Calculated properties

When Cr1 In1 O6 Sb1 in P42nm, no. 102 (at a temperature of 600 K) is calculated with r2SCAN+U, the κph ∥ a is 6.2 W/(m·K), the lattice thermal conductivity κl in the b direction is 6.2 W/(m·K) and the lattice thermal conductivity κl in the c direction is 6.2 W/(m·K). When Ca1 O4 Sc2 in Cmcm, no. 63 (at a temperature of 600 K) is calculated with r2SCAN meta-GGA, the lattice thermal conductivity is 5.2 W/(m·K), the lattice thermal conductivity κ_pure of isotopically pure material is 5.3 W/(m·K), the lattice thermal conductivity κL for 100 nm grains is 4.4 W/(m·K), the lattice heat diffusivity is 1.6 mm²/s, the isochoric heat capacity per unit volume is 3.28 MJ/(m³ K) and the heat-capacity-weighted anharmonic linewidth (% of frequency) is 3.7. We ran r2SCAN meta-GGA on O4 Pr4 Se3 in Amm2, no. 38 (at a temperature of 300 K) and found that its lattice thermal conductivity is 5.0 W/(m·K), its lattice thermal conductivity κ_pure of isotopically pure material is 5.1 W/(m·K), its lattice thermal conductivity κL for 100 nm grains is 3.6 W/(m·K), its lattice heat diffusivity is 2.8 mm²/s, its isochoric heat capacity per unit volume is 1.77 MJ/(m³ K) and its heat-capacity-weighted anharmonic linewidth (% of frequency) is 1.4. We ran r2SCAN+rVV10 on Fr2TcCl6 in Fm-3m (at 300 K) and found that its lattice thermal conductivity is 1.1 W/(m·K), its lattice thermal conductivity κ_pure of isotopically pure material is 1.1 W/(m·K), its lattice thermal conductivity κL for 100 nm grains is 0.80 W/(m·K), its lattice heat diffusivity is 0.86 mm²/s, its isochoric heat capacity per unit volume is 1.28 MJ/(m³ K) and its heat-capacity-weighted anharmonic linewidth (% of frequency) is 4.2. When C2 Li1 Mn1 O6 in P-1, no. 2 (at a temperature of 300 K) is calculated with r2SCAN+U, the lattice thermal conductivity is 4.9 W/(m·K), the lattice thermal conductivity κ_pure of isotopically pure material is 4.9 W/(m·K), the lattice thermal conductivity κL for 100 nm grains is 4.1 W/(m·K), the lattice heat diffusivity is 1.8 mm²/s and the isochoric heat capacity per unit volume is 2.72 MJ/(m³ K). We ran r2SCAN+rVV10 on In2 Mg2 S4 Se1 in P-3m1, no. 164 (at a temperature of 600 K) and found that its κph ∥ a is 4.0 W/(m·K) and its lattice thermal conductivity κl in the b direction is 4.0 W/(m·K). When Na8 P4 Sn1 in Fd-3m, no. 227 (at a temperature of 300 K) is calculated with r2SCAN meta-GGA, the lattice thermal conductivity is 1.3 W/(m·K), the lattice thermal conductivity κ_pure of isotopically pure material is 1.3 W/(m·K), the lattice thermal conductivity κL for 100 nm grains is 1.0 W/(m·K), the lattice heat diffusivity is 0.79 mm²/s, the isochoric heat capacity per unit volume is 1.61 MJ/(m³ K) and the heat-capacity-weighted anharmonic linewidth (% of frequency) is 4.5. When Bi1 Mg2 O6 Y1 in R3, no. 146 (at a temperature of 600 K) is calculated with r2SCAN meta-GGA, the lattice thermal conductivity is 3.7 W/(m·K), the lattice thermal conductivity κ_pure of isotopically pure material is 3.7 W/(m·K), the lattice thermal conductivity κL for 100 nm grains is 2.8 W/(m·K), the lattice heat diffusivity is 1.2 mm²/s, the isochoric heat capacity per unit volume is 3.17 MJ/(m³ K) and the heat-capacity-weighted anharmonic linewidth (% of frequency) is 3.5. We ran r2SCAN+rVV10 on Fe1 Rb3 S3 in Cmce, no. 64 (at a temperature of 300 K) and found that its lattice thermal conductivity is 0.60 W/(m·K), its lattice thermal conductivity κ_pure of isotopically pure material is 0.60 W/(m·K), its lattice thermal conductivity κL for 100 nm grains is 0.53 W/(m·K), its lattice heat diffusivity is 0.46 mm²/s, its isochoric heat capacity per unit volume is 1.31 MJ/(m³ K) and its heat-capacity-weighted anharmonic linewidth (% of frequency) is 5.7. We ran r2SCAN+rVV10 on B3 MgTe (at a temperature of 300 K) and found that its lattice thermal conductivity is 15 W/(m·K), its lattice thermal conductivity κ_pure of isotopically pure material is 16 W/(m·K), its lattice thermal conductivity κL for 100 nm grains is 6.4 W/(m·K), its lattice heat diffusivity is 13 mm²/s, its isochoric heat capacity per unit volume is 1.16 MJ/(m³ K) and its heat-capacity-weighted anharmonic linewidth (% of frequency) is 0.83. We ran r2SCAN meta-GGA on Cs1 Lu1 O8 W2 in P2/c, no. 13 (at a temperature of 300 K) and found that its lattice thermal conductivity is 1.9 W/(m·K), its lattice thermal conductivity κ_pure of isotopically pure material is 1.9 W/(m·K), its lattice thermal conductivity κL for 100 nm grains is 1.7 W/(m·K), its lattice heat diffusivity is 0.91 mm²/s, its isochoric heat capacity per unit volume is 2.11 MJ/(m³ K) and its heat-capacity-weighted anharmonic linewidth (% of frequency) is 2.6. We ran r2SCAN meta-GGA on Ba6 Lu2 O18 W3 in R-3m, no. 166 (at a temperature of 600 K) and found that its κph ∥ a is 1.7 W/(m·K), its lattice thermal conductivity κl in the b direction is 1.7 W/(m·K) and its lattice thermal conductivity κl in the c direction is 1.2 W/(m·K).